According to PBE, ordered NiGe0.5Si0.5 (Pmc2_1) has a unit cell volume (8 atoms) of 103.9 Å³.
At the r²SCAN level, Hf3SnO2(AsO4)4 (Cm) shows a unit cell volume (52 atoms) of 721.8 Å³.
According to r²SCAN+U, Cu2Mn3Sn(PO4)6 (P1) has a cell volume (Z = 1) of 432.7 Å³ and a volume per atom of 12.02 Å³.
At the r²SCAN level, Cu2CdGeS4 (I-42m) shows a unit cell volume (16 atoms) of 316.6 Å³.